crystal	space group	system	method	remark	result
Rb2CuClF3	Aea2	-	r²SCAN	-	dNN(Cu–F) 1.90 angstrom; dNN(Cu–Cl) 2.34 angstrom; dNN(Rb–F) 2.88 angstrom
HfNiP	P6_3/mmc	-	r²SCAN	-	(ρλ)_max (worst transport axis) 14.3 ×10⁻¹⁶ Ω m²
In2Ga3P4As	Cm	at 4 GPa	vdW-DF-cx	doubtful	effective mass of electrons 0.09 mₑ
TbTe3	Cmcm	-	r2SCAN+rVV10	-	wavelength of the reflectance dip 470 nm; R_min at the reflectivity dip 26 %
TmMn6Ga2Sn4	P6/mmm	(10-10) surface plane	RPBE	-	surface energy 0.99 J m-2
CaAu2Al2	I4/mmm	-	r²SCAN	-	mean Bader atomic volume of calcium 14.3 Å3; mean Bader atomic volume of gold 34.7 Å3; mean Bader atomic volume of aluminum 8.8 Å3
Cs5AuO2Te	P4/mmm	-1.5% uniaxial strain along [001]	SevenNet-l3i5 (machine-learned potential)	-	strain energy 0.869 meV per atom; applied uniaxial stress (σ > 0 for tension) -0.480 GPa
Y2Ir	Pnma	-	r²SCAN	-	DOS at EF with SOC 1.00 per eV per atom; cohesive energy Ec including the spin-orbit interaction 5.58 eV/atom
La3YBi2	P-4m2	-	r2SCAN+rVV10	-	density of states at the Fermi energy 0.76 per eV per atom
La3Pd7Ga4	C2/m	-	r²SCAN	-	ε2^inter(3 eV) 13; ε2^inter(5 eV) 6.6
RbMgBO3	P213	-	r²SCAN	-	Fröhlich α (electrons) 2.86; electron polaron binding energy Ep 156 meV; polaron mass for electrons 0.92 mₑ; Fröhlich coupling constant α for holes 12.3; average energy of the polar longitudinal-optic modes 53 meV
CaNiSiGe2	I4mm	-	r²SCAN	-	mass density 5.206 g/cm^3; ⟨dNN⟩ 2.458 angstrom; cell parameter a 4.227 angstrom; lattice parameter c 9.716 angstrom; ⟨d⟩ from the Ni site to its 5 NNs 2.343 angstrom
L12 trititanium aluminide	-	-	r²SCAN	-	Raman efficiency (strongest line) 0 ×10⁻⁹ per cm per sr; spectrally integrated Raman efficiency (all bands) 0 ×10⁻⁹ per cm per sr
ordered Hf0.5Zr0.5O2	I4_1/a	electrons	HSE06 + spin-orbit coupling	-	thermoelectric power at 600 K and a carrier density of 1e+18 cm⁻³ -617 uV/K; thermoelectric power at 600 K and a carrier density of 1e+19 cm⁻³ -420 uV/K; thermoelectric power at 600 K and a carrier density of 1e+20 cm⁻³ -240 uV/K; thermoelectric power at 600 K and a carrier density of 1e+21 cm⁻³ -136 uV/K
CsRb2I3	P-3m1	-	r2SCAN+rVV10	-	magnitude of the Rb quadrupole coupling constant 1.29 MHz; highest-frequency Rb NQR line 0.645 MHz
Sr2Ca(BO3)2	C2/m	for T = 300 K	r²SCAN	-	median mean free path of heat-carrying phonons 16 nm; median heat-carrier speed 3.3 km s⁻¹; thermal-conductivity-weighted median phonon lifetime 4.2 ps
C16H9NO2S	P-1	-	r2SCAN+rVV10	-	n(N 2p) per atom summed over filled states 3.6; occupied N 2p band centre relative to the VBM -4.04 eV; n(S 3p) per atom summed over filled states 3.8; occupied S 3p band centre relative to the VBM -3.84 eV
Tl2Sc2UTe6	C2/m	-	r2SCAN+rVV10	-	average volume per atom 34.5 Å3/atom
Mo2Ga5	P4/mbm	-	r²SCAN	-	n(Mo 4d) per atom summed over filled states 5.5; centre of gravity of the occupied Mo 4d states with respect to the Fermi energy -2.81 eV; n(Ga 4s) per atom summed over filled states 1.0; centre of gravity of the occupied Ga 4s states with respect to the Fermi energy -7.30 eV; n(Ga 4p) per atom summed over filled states 2.0; centre of gravity of the occupied Ga 4p states with respect to the Fermi energy -4.18 eV
BaSn2Sb2	I4/mmm	-	r2SCAN+rVV10	-	DOS at EF with SOC 0.49 per eV per atom
Sc3MoN4	P2/c	-	r2SCAN shifted to the HSE06 gap	-	RI at 589 nm (along b) 4.42; refractive index at 589 nm for light polarized at 39° to a 4.64; n(589 nm) at 20° from c 6.54
Pd2Ge	I4/mmm	-	r²SCAN	-	Pd 4d PDOS at EF (states/eV/Pd atom) 0.17; Ge 4s PDOS at EF (states/eV/Ge atom) 0.049; Ge 4p PDOS at EF (states/eV/Ge atom) 0.38
LiUBr6	C2/c	-	HSE	-	calculated Eg^dir 2.97 eV
spinel zinc indate	-	(100) surface plane, outermost layer a half-occupied layer of Zn, subsurface In2O4	r²SCAN	-	surface energy 1.15 J m-2